[r2SCAN+rVV10] Sr2CaSnSe4 [P2/m], T = 300 K: median mean free path Λ of thermal energy carriers = 14 nm, median group velocity vg of the heat carriers = 1.9 km s⁻¹, κ-weighted median phonon relaxation time = 6.7 ps
[r2SCAN+rVV10] MnSnSe4 [P2/m], T = 600 K: median mean free path Λ of thermal energy carriers = 30 nm, median group velocity vg of the heat carriers = 2.3 km s⁻¹, κ-weighted median phonon relaxation time = 11 ps
[r2SCAN+rVV10] Sr3AlP3 [Cmce], T = 600 K: median mean free path Λ of thermal energy carriers = 25 nm, median group velocity vg of the heat carriers = 2.6 km s⁻¹, κ-weighted median phonon relaxation time = 8.8 ps
[r2SCAN+rVV10] Hg2CdTe2S [Cmc21], T = 300 K: median mean free path Λ of thermal energy carriers = 5.9 nm, median group velocity vg of the heat carriers = 1.2 km s⁻¹, κ-weighted median phonon relaxation time = 3.7 ps
[r2SCAN+U] Mg3MnO4 [Pmmm], T = 600 K: median mean free path Λ of thermal energy carriers = 24 nm, median group velocity vg of the heat carriers = 5.1 km s⁻¹, κ-weighted median phonon relaxation time = 4.6 ps
[r2SCAN+U] NiZrF6 [R-3], T = 300 K: median mean free path Λ of thermal energy carriers = 10 nm, median group velocity vg of the heat carriers = 2.5 km s⁻¹, κ-weighted median phonon relaxation time = 3.8 ps
[r2SCAN] Ca4RuO6 [R-3c], at 600 K: median mean free path Λ of thermal energy carriers = 9.0 nm, median group velocity vg of the heat carriers = 3.4 km s⁻¹, κ-weighted median phonon relaxation time = 2.1 ps
[r2SCAN] Ba2CuO3 [Immm], T = 600 K: median mean free path Λ of thermal energy carriers = 12 nm, median group velocity vg of the heat carriers = 2.5 km s⁻¹, κ-weighted median phonon relaxation time = 4.5 ps
[r2SCAN] BiMgO(AsO4) [P-1], T = 600 K: median mean free path Λ of thermal energy carriers = 22 nm, median group velocity vg of the heat carriers = 2.3 km s⁻¹, κ-weighted median phonon relaxation time = 8.1 ps
[r2SCAN] α-beryllium hydride [Ibam], T = 300 K: median mean free path Λ of thermal energy carriers = 29 nm, median group velocity vg of the heat carriers = 5.4 km s⁻¹, κ-weighted median phonon relaxation time = 4.9 ps
[r2SCAN] Ca3Ga4O9 [Cmm2], T = 600 K: median mean free path Λ of thermal energy carriers = 8.3 nm, median group velocity vg of the heat carriers = 2.8 km s⁻¹, κ-weighted median phonon relaxation time = 2.5 ps
[r2SCAN+rVV10] CaIn2Te4 [I422], T = 300 K: median mean free path Λ of thermal energy carriers = 5.1 nm, median group velocity vg of the heat carriers = 1.5 km s⁻¹, κ-weighted median phonon relaxation time = 3.5 ps